First-principles data

* GaS₉SbSm₄ (space group Aea2): r2SCAN magnitude of e²qQ/h at the Sb site 340 MHz, highest ν_NQR(Sb) 95.0 MHz
* Mg₂S₄Sn (space group Pnma), sulfur vacancy (VS), Wyckoff position 8d at (0.17, 0.5, 0.24): DD-RSH-CAM (remark: further charges may be stable) (2+/0) level relative to the valence band maximum 1.57 eV, (2+/0) level's depth below the conduction band minimum 2.31 eV
* AsBi₂PY₄ (space group P2/m): PET-OMat-S (machine-learned potential) lowest zone-center optical phonon frequency (negative if imaginary) 61.22 cm-1
* Aurivillius-phase Bi₂O₉W₂ (space group Pbcn): r2SCAN linear pressure coefficient of Eg -59.1 meV/GPa, calculated volume deformation potential of the band gap aV 4.03 eV, calculated direct-gap volume deformation potential aV 3.57 eV, B 68.2 GPa
* Cl₆ErKSn (space group P312): r2SCAN+rVV10 nearest-neighbour Er–Cl distance 2.61 Å, nearest-neighbour Sn–Cl distance 2.83 Å, nearest-neighbour K–Cl distance 3.10 Å
* FeSb (space group Pmma): r2SCAN+rVV10 mean Bader charge on iron atoms 0.09 e, mean Bader charge on antimony atoms -0.09 e
* Sr₃SnO(100) (Pm-3m)/Sc₄C₃(100) (I-43d) stack: r2SCAN+rVV10 with HSE06 band edges (remark: this method failed a lab check: a barrier's change between two metals on one substrate) electron barrier height 0.72 eV, hole barrier height 0.25 eV
* Co₄GaTi₃ (space group R-3m): r2SCAN average volume of titanium atoms by Bader partitioning 9.5 Å3, average volume of cobalt atoms by Bader partitioning 15.1 Å3, average volume of gallium atoms by Bader partitioning 13.7 Å3
* BiNbO₄ (space group I4₁/a): r2SCAN shifted to the HSE06 gap energy at which direct absorption first reaches 1 per micrometre 4.25 eV, calculated absorption threshold measured from the band-gap energy 0.22 eV, energy at which direct absorption first reaches 10 per micrometre 4.28 eV, direct contribution to the absorption coefficient at 589 nm 0.00 per μm, ideal solar cell efficiency η (thickness L = 0.5 μm, direct absorption) 0.0 %
* SbTiZr (space group I4/mmm): r2SCAN Vzz(Zr) -6.34 ×10²¹ V/m², Zr-site field-gradient asymmetry parameter 0.00, magnitude of e²qQ/h at the Zr site 27.0 MHz, highest ν_NQR(Zr) 8.09 MHz, Vzz(Ti) -2.94 ×10²¹ V/m², Ti-site field-gradient asymmetry parameter 0.06
* Ag₅F₂S₄V (space group Amm2): HSE06 + SOC relaxation-time-normalized electrical conductivity of the undoped crystal at 600 K 0.00025 ×10¹⁸ per Ω m s, relaxation-time-normalized electrical conductivity of the undoped crystal at 900 K 0.016 ×10¹⁸ per Ω m s
* CeCs₂La₂S₆ (space group C2/m), evaluated at temperature T = 600 K: r2SCAN+rVV10 a-axis phonon thermal conductivity κph 1.3 W/(m K), b-axis lattice thermal conductivity 1.2 W/(m K), lattice thermal conductivity along the c axis 0.72 W/(m K)
* Sr2HgO2I2 (space group C2/m): r2SCAN+rVV10 shifted to the HSE06 gap long-wavelength limit of the optical refractive index n∞ 2.07, high-frequency relative permittivity 4.27, index of refraction n for 589 nm light 2.13, long-wavelength birefringence 0.084, birefringence Δn at 589 nm 0.096, Abbe no. 24
* Mg₅Pt₄Zn₄ (space group P-1): r2SCAN unit cell dimension a 3.951 Å, length of lattice vector b 7.678 Å, c-axis lattice parameter 7.678 Å
* Mg2SeTe (space group P3m1), -1% biaxial strain in the (0001) plane: B1WC calculated Eg (direct) 2.585 eV
* Cs2PuBr3Cl3 (space group P1): r2SCAN (remark: doubtful) effective mass of electrons 2.96 mₑ
* BaTe₃Zr (space group Pnma), start: r²SCAN: GW (G0W0 from r2SCAN) calculated energy band gap 0.17 eV
* Cu₇La₃Si₄ (space group C2/m): r2SCAN interband imaginary permittivity ε″ at 3 eV 15, interband imaginary permittivity ε″ at 5 eV 8.6
* As₄Ga₃In (space group P-43m): r2SCAN Fröhlich binding energy for holes 6 meV, Fröhlich binding energy for electrons 2 meV
* Al₃Th₂Ti (space group R-3m): r2SCAN ΔHf -0.40 eV atom⁻¹
* GaS (space group R3m), carriers: electrons: PBEsol, with the gap widened to HSE06's optical dielectric constant ε∞ with the gap opened to match HSE06 6.1, static dielectric constant ε0 with a scissor correction to the HSE06 gap 8.3
* Cu₂Sc₃Zn₇ (space group R-3m): r2SCAN Fermi-level density of states 0.60 per eV per atom
* Cu₂Y₃ (space group P4/mbm): r2SCAN G-modulus 25.9 GPa, elastic modulus 68.4 GPa, Poisson's ratio 0.32, D_calc 5.55 g cm⁻³, B 63.3 GPa, Ranganathan–Ostoja-Starzewski anisotropy index 0.38
* CrRaS₂ (space group P4/nmm), antiferromagnetic order between adjacent (110) planes: HSE06 maximum atom-resolved spin moment 3.468 μ_B
* AlNi₄Y (space group Cmmm), neutral yttrium vacancy (VY), 36-atom supercell, referenced to the pure elements: PET-OMAD-S (machine-learned potential) defect formation enthalpy ΔHf 4.38 eV
* Y3Be on amorphous HfSiO4: r2SCAN with HSE06 band edges (remark: a learned potential made the glass; doubtful) hole barrier height 5.10 eV
* Ca2Pt3O8 (space group R-3m): r2SCAN ΔHf -1.54 eV atom⁻¹
* CMn₂ (space group Pnnm): r2SCAN total magnetic moment per atom 1.77 μ_B/atom
* Au₈PdZn₂ (space group C2/m): r2SCAN magnitude of e²qQ/h at the Zn site 4.99 MHz, highest ν_NQR(Zn) 1.34 MHz
* Pd₂RhSc₃ (space group P4/mmm): r2SCAN nearest-neighbour Sc–Rh distance 2.80 Å, nearest-neighbour Sc–Pd distance 2.84 Å
* Mo₂S₃ contact to GaN(0001): r2SCAN interface energy per unit area 1.61 J/m^2
* MoN₂Sn (space group Pbca): r2SCAN+rVV10 D_calc 7.19 g cm⁻³, formation energy ΔEcp relative to the most competing phases 39 meV atom⁻¹, crystal binding energy relative to isolated atoms 5.10 eV atom⁻¹, N(EF) 0.03 per eV per atom